We ran r2SCAN+rVV10 on amorphous Si45Y35B20 oxynitride with 50% N (remark: a learned potential made the glass) and found that its isochoric specific heat capacity from harmonic phonons at 500 K is 0.718 J/(g K) and its isochoric specific heat capacity from harmonic phonons at 600 K is 0.760 J/(g K).
We ran r2SCAN+rVV10 on amorphous Ta67Bi21Al6W6 oxide (remark: a learned potential made the glass) and found that its isochoric specific heat capacity from harmonic phonons at 100 K is 0.128 J/(g K), its isochoric specific heat capacity from harmonic phonons at 150 K is 0.184 J/(g K), its isochoric specific heat capacity from harmonic phonons at 200 K is 0.227 J/(g K), its isochoric specific heat capacity from harmonic phonons at 250 K is 0.259 J/(g K), its isochoric specific heat capacity from harmonic phonons at room temperature is 0.284 J/(g K) and its isochoric specific heat capacity from harmonic phonons at 400 K is 0.317 J/(g K).
When Ta0.56Ti0.37Sc0.07O2.245 glass is calculated with r2SCAN+rVV10 (remark: a learned potential made the glass), the isochoric specific heat capacity from harmonic phonons at 500 K is 0.448 J/(g K) and the isochoric specific heat capacity from harmonic phonons at 600 K is 0.465 J/(g K).
When Ta–C glass (70 at.% Ta and 30 at.% C) is calculated with DFT-r2SCAN (remark: a learned potential made the glass), the isochoric specific heat capacity from harmonic phonons at 100 K is 0.100 J/(g K), the isochoric specific heat capacity from harmonic phonons at 150 K is 0.124 J/(g K), the isochoric specific heat capacity from harmonic phonons at 200 K is 0.140 J/(g K), the isochoric specific heat capacity from harmonic phonons at 250 K is 0.151 J/(g K), the isochoric specific heat capacity from harmonic phonons at room temperature is 0.160 J/(g K) and the isochoric specific heat capacity from harmonic phonons at 400 K is 0.171 J/(g K).
When silicon lanthanum oxynitride glass (La/(Si+La) = 0.39, N/(N+O) = 0.17) is calculated with r2SCAN+rVV10 (remark: a learned potential made the glass), the isochoric specific heat capacity from harmonic phonons at 100 K is 0.192 J/(g K), the isochoric specific heat capacity from harmonic phonons at 150 K is 0.282 J/(g K), the isochoric specific heat capacity from harmonic phonons at 200 K is 0.353 J/(g K), the isochoric specific heat capacity from harmonic phonons at 250 K is 0.411 J/(g K), the isochoric specific heat capacity from harmonic phonons at room temperature is 0.457 J/(g K) and the isochoric specific heat capacity from harmonic phonons at 400 K is 0.525 J/(g K).
We ran r2SCAN+rVV10 on Ta0.5Y0.5O2 glass (remark: a learned potential made the glass) and found that its isochoric specific heat capacity from harmonic phonons at 100 K is 0.148 J/(g K), its isochoric specific heat capacity from harmonic phonons at 150 K is 0.218 J/(g K), its isochoric specific heat capacity from harmonic phonons at 200 K is 0.272 J/(g K), its isochoric specific heat capacity from harmonic phonons at 250 K is 0.312 J/(g K), its isochoric specific heat capacity from harmonic phonons at room temperature is 0.341 J/(g K) and its isochoric specific heat capacity from harmonic phonons at 400 K is 0.378 J/(g K).
We ran r2SCAN+rVV10 on La0.31Te0.69O1.845 glass (remark: a learned potential made the glass) and found that its isochoric specific heat capacity from harmonic phonons at 500 K is 0.402 J/(g K) and its isochoric specific heat capacity from harmonic phonons at 600 K is 0.413 J/(g K).
We ran r2SCAN+rVV10 on Hf0.4Ta0.23Te0.37O2.115 glass (remark: a learned potential made the glass) and found that its isochoric specific heat capacity from harmonic phonons at 100 K is 0.138 J/(g K), its isochoric specific heat capacity from harmonic phonons at 150 K is 0.199 J/(g K), its isochoric specific heat capacity from harmonic phonons at 200 K is 0.244 J/(g K), its isochoric specific heat capacity from harmonic phonons at 250 K is 0.279 J/(g K), its isochoric specific heat capacity from harmonic phonons at room temperature is 0.305 J/(g K) and its isochoric specific heat capacity from harmonic phonons at 400 K is 0.338 J/(g K).
When amorphous Zn74Si14In12 oxide is calculated with r2SCAN+rVV10 (remark: a learned potential made the glass), the isochoric specific heat capacity from harmonic phonons at 100 K is 0.231 J/(g K), the isochoric specific heat capacity from harmonic phonons at 150 K is 0.326 J/(g K), the isochoric specific heat capacity from harmonic phonons at 200 K is 0.399 J/(g K), the isochoric specific heat capacity from harmonic phonons at 250 K is 0.453 J/(g K), the isochoric specific heat capacity from harmonic phonons at room temperature is 0.493 J/(g K) and the isochoric specific heat capacity from harmonic phonons at 400 K is 0.545 J/(g K).